We ran r2SCAN+rVV10 on Pa1 S4 Y1 [C2/m] and found that its phonon contribution to the entropy (T = 50 K) is 23.4 J/(mol K), its phonon contribution to the entropy (T = 100 K) is 62.4 J/(mol K), its phonon contribution to the entropy (T = 200 K) is 135.0 J/(mol K), its phonon contribution to the entropy (T = 298 K) is 187.2 J/(mol K), its phonon contribution to the entropy (T = 600 K) is 286.8 J/(mol K) and its phonon contribution to the entropy (T = 1000 K) is 362.4 J/(mol K).

We ran r2SCAN meta-GGA on Ba3 C3 Co1 N3 [P6_3/m] and found that its phonon contribution to the entropy (T = 50 K) is 36 J/(mol K), its phonon contribution to the entropy (T = 100 K) is 97 J/(mol K), its phonon contribution to the entropy (T = 200 K) is 192 J/(mol K), its phonon contribution to the entropy (T = 298 K) is 261 J/(mol K), its phonon contribution to the entropy (T = 600 K) is 404 J/(mol K) and its phonon contribution to the entropy (T = 1000 K) is 521 J/(mol K).

We ran r2SCAN+rVV10 on Bi4 In2 S9 [P-3c1] and found that its phonon contribution to the entropy (T = 50 K) is 93 J/(mol K), its phonon contribution to the entropy (T = 100 K) is 225 J/(mol K), its phonon contribution to the entropy (T = 200 K) is 429 J/(mol K), its phonon contribution to the entropy (T = 298 K) is 566 J/(mol K), its phonon contribution to the entropy (T = 600 K) is 819 J/(mol K) and its phonon contribution to the entropy (T = 1000 K) is 1010 J/(mol K).

When Ca1 Cu3 O4 [Cmmm] is calculated with r2SCAN meta-GGA, the phonon contribution to the entropy (T = 50 K) is 13.6 J/(mol K), the phonon contribution to the entropy (T = 100 K) is 48.8 J/(mol K), the phonon contribution to the entropy (T = 200 K) is 122.4 J/(mol K), the phonon contribution to the entropy (T = 298 K) is 182.4 J/(mol K), the phonon contribution to the entropy (T = 600 K) is 307.2 J/(mol K) and the phonon contribution to the entropy (T = 1000 K) is 405.6 J/(mol K).

When BeCN2 [I-42d] is calculated with r2SCAN meta-GGA, the phonon contribution to the entropy (T = 50 K) is 0.8 J/(mol K), the phonon contribution to the entropy (T = 100 K) is 6.0 J/(mol K), the phonon contribution to the entropy (T = 200 K) is 22.8 J/(mol K), the phonon contribution to the entropy (T = 298 K) is 40.8 J/(mol K), the phonon contribution to the entropy (T = 600 K) is 88.0 J/(mol K) and the phonon contribution to the entropy (T = 1000 K) is 130.8 J/(mol K).

When Pd(SeO3)2 [P21/c] is calculated with r2SCAN meta-GGA, the phonon contribution to the entropy (T = 50 K) is 14.4 J/(mol K), the phonon contribution to the entropy (T = 100 K) is 46.8 J/(mol K), the phonon contribution to the entropy (T = 200 K) is 114.3 J/(mol K), the phonon contribution to the entropy (T = 298 K) is 171.9 J/(mol K), the phonon contribution to the entropy (T = 600 K) is 302.4 J/(mol K) and the phonon contribution to the entropy (T = 1000 K) is 411.3 J/(mol K).

When AlB2-type yttrium diboride (YB2) is calculated with r2SCAN meta-GGA, the phonon contribution to the entropy (T = 50 K) is 1.2 J/(mol K), the phonon contribution to the entropy (T = 100 K) is 8.4 J/(mol K), the phonon contribution to the entropy (T = 200 K) is 27.6 J/(mol K), the phonon contribution to the entropy (T = 298 K) is 46.2 J/(mol K), the phonon contribution to the entropy (T = 600 K) is 89.7 J/(mol K) and the phonon contribution to the entropy (T = 1000 K) is 126.0 J/(mol K).

When C7H3N2NaO6 [P3_121] is calculated with r2SCAN+rVV10, the phonon contribution to the entropy (T = 50 K) is 34 J/(mol K), the phonon contribution to the entropy (T = 100 K) is 89 J/(mol K), the phonon contribution to the entropy (T = 200 K) is 184 J/(mol K), the phonon contribution to the entropy (T = 298 K) is 264 J/(mol K), the phonon contribution to the entropy (T = 600 K) is 462 J/(mol K) and the phonon contribution to the entropy (T = 1000 K) is 652 J/(mol K).

Experimentally, La2WO6 (phase not stated) has a standard entropy of 192 J/(mol K). We ran r2SCAN meta-GGA on β-La2WO6 and found that its phonon contribution to the entropy (T = 50 K) is 20.7 J/(mol K), its phonon contribution to the entropy (T = 100 K) is 61.2 J/(mol K), its phonon contribution to the entropy (T = 200 K) is 141.3 J/(mol K), its phonon contribution to the entropy (T = 298 K) is 206.1 J/(mol K), its phonon contribution to the entropy (T = 600 K) is 342.9 J/(mol K) and its phonon contribution to the entropy (T = 1000 K) is 452.7 J/(mol K).

When Hf2 Zn1 [I4/mmm] is calculated with r2SCAN meta-GGA, the phonon contribution to the entropy (T = 50 K) is 15.6 J/(mol K), the phonon contribution to the entropy (T = 100 K) is 47.1 J/(mol K), the phonon contribution to the entropy (T = 200 K) is 92.1 J/(mol K), the phonon contribution to the entropy (T = 298 K) is 120.6 J/(mol K), the phonon contribution to the entropy (T = 600 K) is 171.9 J/(mol K) and the phonon contribution to the entropy (T = 1000 K) is 210.0 J/(mol K).

We ran r2SCAN+rVV10 on I6 Te1 Tl2 [P2_1/c] and found that its phonon contribution to the entropy (T = 50 K) is 156.6 J/(mol K), its phonon contribution to the entropy (T = 100 K) is 286.2 J/(mol K), its phonon contribution to the entropy (T = 200 K) is 433.8 J/(mol K), its phonon contribution to the entropy (T = 298 K) is 522.0 J/(mol K), its phonon contribution to the entropy (T = 600 K) is 678.6 J/(mol K) and its phonon contribution to the entropy (T = 1000 K) is 792.9 J/(mol K).

When Al6 Hf6 N1 [Fd-3m] is calculated with r2SCAN meta-GGA, the phonon contribution to the entropy (T = 50 K) is 29 J/(mol K), the phonon contribution to the entropy (T = 100 K) is 107 J/(mol K), the phonon contribution to the entropy (T = 200 K) is 254 J/(mol K), the phonon contribution to the entropy (T = 298 K) is 364 J/(mol K), the phonon contribution to the entropy (T = 600 K) is 576 J/(mol K) and the phonon contribution to the entropy (T = 1000 K) is 738 J/(mol K).

When Mg2VO3(PO4) [Cm] is calculated with r2SCAN meta-GGA, the phonon contribution to the entropy (T = 50 K) is 8 J/(mol K), the phonon contribution to the entropy (T = 100 K) is 37 J/(mol K), the phonon contribution to the entropy (T = 200 K) is 110 J/(mol K), the phonon contribution to the entropy (T = 298 K) is 176 J/(mol K), the phonon contribution to the entropy (T = 600 K) is 328 J/(mol K) and the phonon contribution to the entropy (T = 1000 K) is 456 J/(mol K).

We ran r2SCAN+U on olivine lithium iron(II) arsenate (LiFeAsO4) and found that its phonon contribution to the entropy (T = 50 K) is 7.0 J/(mol K), its phonon contribution to the entropy (T = 100 K) is 31.5 J/(mol K), its phonon contribution to the entropy (T = 200 K) is 86.8 J/(mol K), its phonon contribution to the entropy (T = 298 K) is 133.7 J/(mol K), its phonon contribution to the entropy (T = 600 K) is 236.6 J/(mol K) and its phonon contribution to the entropy (T = 1000 K) is 321.3 J/(mol K).

When Sb3 Se8 V1 [R-3m] is calculated with r2SCAN+rVV10, the phonon contribution to the entropy (T = 50 K) is 61 J/(mol K), the phonon contribution to the entropy (T = 100 K) is 174 J/(mol K), the phonon contribution to the entropy (T = 200 K) is 346 J/(mol K), the phonon contribution to the entropy (T = 298 K) is 457 J/(mol K), the phonon contribution to the entropy (T = 600 K) is 662 J/(mol K) and the phonon contribution to the entropy (T = 1000 K) is 814 J/(mol K).

When C6H2NF5 [Cc] is calculated with r2SCAN+rVV10, the phonon contribution to the entropy (T = 50 K) is 28 J/(mol K), the phonon contribution to the entropy (T = 100 K) is 67 J/(mol K), the phonon contribution to the entropy (T = 200 K) is 143 J/(mol K), the phonon contribution to the entropy (T = 298 K) is 207 J/(mol K), the phonon contribution to the entropy (T = 600 K) is 361 J/(mol K) and the phonon contribution to the entropy (T = 1000 K) is 504 J/(mol K).